First-principles data

As measured, GaAs (F-43m) has a thermal conductivity of 46 W/(m K) (typical value) and a thermal conductivity of 0.46 W/(cm K) (high resistivity). r2SCAN+rVV10 predicts that gallium arsenide [P4₂/mnm] (at 300 K) has a lattice thermal conductivity along the a axis of 19 W m⁻¹ K⁻¹, a κ_lat (b axis) of 19 W m⁻¹ K⁻¹ and a κ_ph ∥ c of 29 W m⁻¹ K⁻¹.
r2SCAN predicts that Sn₂ZnCuCa [I4̄m2] has a mean Bader charge on calcium atoms of 1.42 e, a mean Bader charge on copper atoms of -0.22 e, a mean Bader charge on zinc atoms of 0.03 e and a mean Bader charge on tin atoms of -0.61 e.
r2SCAN gives AuPt₅ [C2/m] a 5d-projected electron count per Pt site in the occupied bands of 9.0, a band center ε_5d − E_F of occupied Pt states of -3.20 eV, a 5d-projected electron count per Au site in the occupied bands of 9.7 and a band center ε_5d − E_F of occupied Au states of -4.40 eV.
r2SCAN gives the V_Rh× defect in GaRh₅Mg₂B₂ [P4/mbm] (site 8j at 0.07 0.22 0.5, Rh-rich) a defect formation energy of 2.3 eV.
r2SCAN gives BaCaPtSi3 [Fmmm] a Ba 5d partial density of states at the Fermi level per eV per Ba atom of 0.43, a Ca 3d partial density of states at the Fermi level per eV per Ca atom of 0.22, a Pt 5d partial density of states at the Fermi level per eV per Pt atom of 0.25 and a Si 3p partial density of states at the Fermi level per eV per Si atom of 0.39.
r2SCAN predicts that Sr2Cu4GeP3 [P-4m2] has an elastic constant C11 of 142 GPa, an elastic constant C12 of 56.5 GPa, an elastic constant C13 of 69.6 GPa, an elastic constant C33 of 142 GPa and an elastic constant C66 of 49.7 GPa.
r2SCAN+rVV10 predicts that a trimolybdenum silicide (100) [Pm3̄n]/terbium monotelluride (100) [Fm3̄m] stack has an interface separation energy of 1.84 J/m², a d_min (film–substrate) of 2.77 Å and a contact potential across the interface of 0.78 eV.
r2SCAN gives Al₂In₂Ni₃(001) surface [I4/mmm] (no spin) a surface energy σ of 0.5 J/m².